{"compound": "Pb3ZrTi2O9", "space_group": "Cmmm", "method": "PBEsol", "cell volume V [Å³]": 384.8, "number of atoms in the cell": 30, "volume per atom [Å³]": 12.83}
{"compound": "scandium titanium nitride (Sc5Ti3N8)", "space_group": "R-3m, no. 166", "method": "PBEsol", "cell volume V (hexagonal axes, Z = 3) [Å³]": 495.4}
{"compound": "SbBAs2", "space_group": "P3m1, no. 156", "method": "rev-vdW-DF2", "cell volume V [Å³]": 270.4, "number of formula units Z": 3, "volume per atom [Å³]": 22.54}
{"compound": "rubidium sodium bismuth fluoride (Rb2NaBiF6)", "space_group": "Fm-3m, no. 225", "method": "HSE06", "cell volume V [Å³]": 747.2, "number of formula units Z": 4, "volume per atom [Å³]": 18.68}
{"compound": "Bi3TeO9B", "space_group": "P63, no. 173", "method": "r2SCAN0", "cell volume V [Å³]": 388.9, "number of atoms in the cell": 28, "volume per atom [Å³]": 13.89}
{"compound": "rubidium titanyl arsenate", "space_group": "Pna21, no. 33", "method": "LDA", "cell volume V [Å³]": 917.8, "number of atoms in the cell": 64, "volume per atom [Å³]": 14.34}
{"compound": "yttrium iridium silicide (Y2IrSi3)", "space_group": "P6/mmm, no. 191", "method": "r2SCAN", "cell volume V (Z = 2) [Å³]": 231.6}
{"compound": "CaHg3", "space_group": "Pm-3m", "method": "r2SCAN", "cell volume V [Å³]": 99.96, "number of atoms in the cell": 4, "volume per atom [Å³]": 24.99}
{"compound": "Ir3Ga2Al intermetallic", "space_group": "P4/mmm, no. 123", "method": "HSE06", "cell volume V [Å³]": 81.76, "number of formula units Z": 1}
{"compound": "NdPd2Sn2 intermetallic", "space_group": "I4/mmm, no. 139", "method": "r2SCAN", "remark": "doubtful: the cell isn't fully relaxed", "cell volume V (10 atoms) [Å³]": 228.9}
{"compound": "potassium platinum carbide (K2PtC2)", "space_group": "P-3m1, no. 164", "method": "PET-MAD-S 1.6 (machine-learned potential)", "cell volume V [Å³]": 117.3, "number of formula units Z": 1}
{"compound": "lead titanate", "space_group": "R3m, no. 160", "method": "r2SCAN", "cell volume V (hexagonal axes, 15 atoms) [Å³]": 186.3, "volume per atom [Å³]": 12.42}
{"compound": "Ga4P3As", "space_group": "Amm2, no. 38", "method": "LDA", "cell volume V [Å³]": 323.7, "number of formula units Z": 2, "volume per atom [Å³]": 20.23}
{"compound": "Zr3Ti2Rh3 intermetallic", "space_group": "P63/mcm, no. 193", "method": "r2SCAN", "cell volume V [Å³]": 284.5, "number of formula units Z": 2, "volume per atom [Å³]": 17.78}
{"compound": "Sr5CaO6", "space_group": "C2/m", "method": "r2SCAN", "cell volume V (Z = 2) [Å³]": 398.6}
{"compound": "GaSn4Te5", "space_group": "Immm", "method": "r2SCAN+rVV10", "cell volume V (Z = 2) [Å³]": 605.2}
{"compound": "sodium lanthanum oxide", "space_group": "I41/amd, no. 141", "method": "HSE06", "cell volume V (Z = 4) [Å³]": 262.6}
{"compound": "ordered Ge3Mo0.5W0.5Co2", "space_group": "I4/mmm, no. 139", "method": "r2SCAN", "cell volume V [Å³]": 311.6, "number of atoms in the cell": 24}
{"compound": "Ag2ZnSiS4", "space_group": "Pmn21, no. 31", "method": "r2SCAN+D3(BJ)", "cell volume V [Å³]": 326.2, "number of atoms in the cell": 16}
{"compound": "Cu7Ag intermetallic", "space_group": "Fm-3m, no. 225", "method": "EAM (force field)", "cell volume V [Å³]": 405.3, "number of formula units Z": 4}
{"compound": "D03-ordered CoFe3", "method": "MACE-MPA-0 (machine-learned potential)", "cell volume V [Å³]": 188.3, "number of atoms in the cell": 16}
{"compound": "TiSiO4", "space_group": "Cmmm", "method": "LDA", "cell volume V (12 atoms) [Å³]": 106.6, "volume per atom [Å³]": 8.880}
{"compound": "h-magnesium oxide", "space_group": "P63/mmc, no. 194", "method": "r2SCAN+rVV10", "cell volume V (Z = 2) [Å³]": 43.76}
{"compound": "La2NP", "space_group": "R-3m, no. 166", "method": "PET-MAD-S 1.6 (machine-learned potential)", "cell volume V (hexagonal axes) [Å³]": 264.0, "number of atoms in the cell": 12, "volume per atom [Å³]": 22.00}